Compound; Symmetry; Theory; Remark; Result
Hf8C3N4; C2/m; DFT (r2SCAN); -; volume of the unit cell (30 atoms) 381.9 Å³
Co2PdSi6; P-3m1; DFT (r2SCAN); -; "cell volume V 121.7 Å³; number of formula units Z 1"
cubic SrTiO3; Pm-3m; PET-OMat-S (machine-learned potential); -; unit-cell volume (5 atoms) 61.29 Å³
BaSnTe; P-6m2; DFT-LDA; doubtful: it relaxed to a cell whose proportions differ from the given one's by over 8%; "cell volume 99.66 Å³; number of atoms in the cell 3"
Sc2CO; P-6m2; SevenNet-l3i5 (machine-learned potential); -; unit cell volume (Z = 1) 56.65 Å³
Ca2Mg2AsS2Cl; Imm2; DFT (PBEsol); -; "volume of the unit cell 340.9 Å³; number of formula units Z 2"
skutterudite cobalt triarsenide; -; DFT (r2SCAN); -; "unit-cell volume 551.4 Å³; number of formula units Z 8"
SrNi2Si2N; Fmmm; HISS; -; unit cell volume (24 atoms) 338.7 Å³